First-principles data

Si$_{0.69}$Sr$_{0.31}$O$_{0.93}$N$_{0.5}$ glass
functional: a learned potential
density: 3.313 g/cm³
number density: 70.962 atoms/nm³
mean coordination of the cations: 4.907

orthorhombic WPtPd (space group Imm2, orthorhombic)
functional: r2SCAN
density: 17.85 g/cm³
mean distance to the nearest neighbour: 2.726 Å
lattice constant a: 2.773 Å
lattice constant b: 3.945 Å
lattice constant c: 8.257 Å
mean distance from W to its 12 nearest neighbours: 2.768 Å

cubic BaPt$_3$P$_3$ (space group Pm$\bar{3}$n, cubic)
functional: r2SCAN
remark: elastically unstable
density: 9.37 g/cm³

tetragonal Ga$_{13}$Sb$_8$P$_5$ (space group I$\bar{4}$, tetragonal)
functional: r2SCAN
density: 5.16 g/cm³
energy above competing phases: 45 meV/atom
cohesive energy: 3.16 eV/atom

tetragonal Rb$_2$AuI (space group P4/mmm, tetragonal)
functional: HSE06
density: 5.015 g/cm³
mean distance to the nearest neighbour: 3.746 Å
lattice constant a: 4.347 Å
lattice constant c: 8.671 Å
mean distance from the I site to its 8 nearest neighbours: 3.792 Å

monazite-type LaAsO4 (space group P21/c)
functional: r2SCAN
density: 5.53 g/cm³
energy above competing phases: -186 meV/atom
cohesive energy: 5.60 eV/atom

RuRh2In3 (space group I4/mmm), I4/mmm order with 67% unlike pairs
functional: r2SCAN
density: 10.94 g/cm³
mean distance to the nearest neighbour: 2.768 Å
lattice constant a: 4.532 Å
lattice constant c: 19.25 Å

hexagonal LuNb$_4$O$_8$ (space group P$\bar{6}$m2, hexagonal)
functional: r2SCAN
density: 6.64 g/cm³
energy above competing phases: 67 meV/atom
cohesive energy: 6.90 eV/atom
states at Fermi level: 0.16 per eV per atom

tetragonal CrTiTaO$_6$ (space group P4$_2$nm, tetragonal)
functional: r²SCAN+U
density: 6.48 g/cm³
energy above competing phases: -1 meV/atom

rhombohedral ordered ScSi$_{1.5}$Ge$_{0.5}$ (space group R$\bar{3}$m, rhombohedral)
functional: r2SCAN
density: 4.132 g/cm³
mean distance to the nearest neighbour: 2.667 Å
lattice constant a: 4.934 Å
lattice constant c: 14.12 Å
mean distance from the Si site to its 6 nearest neighbours: 2.561 Å

tetragonal MgGa$_{14}$N$_{16}$Po (space group I4/mmm, tetragonal), ISPIN = 1
functional: r²SCANh
density: 7.60 g/cm³

rhombohedral Sr$_3$Nb$_2$O$_8$ (space group R$\bar{3}$m, rhombohedral)
functional: r2SCAN
remark: elastically unstable
density: 4.70 g/cm³